SnSb2S2Te2 [No. 160] / DFT-LDA / cell volume V (hexagonal axes) 563.5 Å³ / number of atoms in the cell 21 / volume per atom 26.83 Å³
tungsten molybdenum carbide WMoC [No. 31] / r2SCAN meta-GGA / volume of the unit cell (6 atoms) 74.46 Å³ / volume per atom 12.41 Å³
barium lanthanum copper telluride BaLaCuTe3 [No. 63] / r2SCAN meta-GGA / cell volume (Z = 4) 814.3 Å³
In2GaZnAu4La2 [No. 21] / DFT (PBEsol) / conventional cell volume (Z = 2) 439.3 Å³ / volume per atom 21.96 Å³
lutetium bismuth aluminum telluride LuBiAlTe3 [No. 164] / optB88-vdW / cell volume V 412.3 Å³ / number of atoms in the cell 12
FeBe3 intermetallic [No. 123] / r2SCAN meta-GGA (remark: not the ground state) / volume of the unit cell (4 atoms) 34.09 Å³ / volume per atom 8.523 Å³
palladium indium germanide PdInGe [No. 216] / r2SCAN meta-GGA / cell volume 239.2 Å³ / number of formula units Z 4
Sc2ZrCo3 intermetallic [No. 123] / r2SCAN meta-GGA (remark: doubtful) / volume of the conventional unit cell (6 atoms) 95.43 Å³
zirconium thallium carbide Zr4Tl2C3 [No. 166] / r2SCAN meta-GGA / unit-cell volume (hexagonal axes) 464.9 Å³ / number of formula units Z 3
gallium tantalum molybdenum telluride GaTaMo2Te3 [No. 11] / r²SCAN+rVV10 / volume of the unit cell 347.8 Å³ / number of atoms in the cell 14
In2CdMg2SiO8 [No. 8] / DFT (PBE) / unit cell volume (Z = 2) 347.0 Å³ / volume per atom 12.39 Å³
sodium strontium selenide Na2SrSe2 [No. 164] / r²SCAN+rVV10 / unit cell volume 136.6 Å³ / number of atoms in the cell 5 / volume per atom 27.32 Å³
vanadium molybdenum oxide V2MoO5 [No. 2] / r²SCAN+U / volume of the unit cell 174.9 Å³ / number of formula units Z 2
zinc gallium sulfide ZnGa2S4 [No. 227] / CHGNet 0.3.0 (machine-learned potential) / conventional cell volume 1066 Å³ / number of formula units Z 8
ReMo3S5TeSe2 [No. 6] / DFT-LDA / cell volume V (Z = 1) 220.6 Å³ / volume per atom 18.39 Å³
PtAgCu6 [P4/mmm] / DFT (PBEsol) / unit cell volume (8 atoms) 100.1 Å³ / volume per atom 12.51 Å³
ottemannite (Sn2S3) / r2SCAN meta-GGA / unit-cell volume 497.7 Å³ / number of atoms in the cell 20 / volume per atom 24.89 Å³
Hg4S3Se [No. 156] / Stillinger-Weber (force field) / unit cell volume 206.7 Å³ / number of formula units Z 1 / volume per atom 25.83 Å³
indium aluminum antimonide In2AlSb3 [No. 119] / r²SCAN+rVV10 / unit cell volume 392.6 Å³ / number of atoms in the cell 12 / volume per atom 32.72 Å³
Mg3Rh5 [Im-3m] / r2SCAN meta-GGA / unit cell volume 231.4 Å³ / number of formula units Z 2
zirconium tin sulfide ZrSnS4 [No. 65] / r2SCAN meta-GGA / conventional cell volume (Z = 2) 278.9 Å³
titanium chromium antimonide TiCrSb [No. 62] / r2SCAN meta-GGA (remark: doubtful) / unit cell volume 219.4 Å³ / number of atoms in the cell 12
ZrTiSn2Te8 [P2/m] / PBE+D3(BJ) / volume of the unit cell (12 atoms) 352.0 Å³
ScMo3B4 [Amm2] / r2SCAN meta-GGA / volume of the conventional unit cell 171.7 Å³ / number of formula units Z 2 / volume per atom 10.73 Å³
ordered Hf1.5Zr1.5N [No. 155] / N12 / unit-cell volume (hexagonal axes, 24 atoms) 412.2 Å³
HfNb3PdIn intermetallic [No. 1] / PET-MAD-S 1.6 (machine-learned potential) / conventional cell volume 221.5 Å³ / number of formula units Z 2
potassium tungsten molybdenum oxide K2WMo2O10 [No. 19] / r²SCAN+U+rVV10 / volume of the unit cell (60 atoms) 869.4 Å³
stannite ZnCu2GeTe4 / r²SCAN+rVV10 / unit cell volume (Z = 2) 428.2 Å³ / volume per atom 26.76 Å³
alpha-MoMnO4 / r²SCAN+U / conventional cell volume (48 atoms) 690.2 Å³
copper zinc tin sulfide Cu2ZnSnS4 [No. 121] / MACE-MPA-0 (machine-learned potential) / unit-cell volume 326.6 Å³ / number of formula units Z 2
scandium zirconium titanium phosphide ScZrTi2P2 [No. 107] / r²SCAN+rVV10 / volume of the unit cell (Z = 2) 197.3 Å³ / volume per atom 16.44 Å³
K2SF4Cl2 [No. 87] / r2SCAN meta-GGA / conventional cell volume (Z = 2) 381.9 Å³ / volume per atom 21.22 Å³